{"compound": "CuAl₂(101)/Tl(0001) stack", "method": "r2SCAN+rVV10", "W_sep [J/m2]": 1.31, "shortest distance across the interface [Å]": 2.71, "CPD [eV]": 0.91}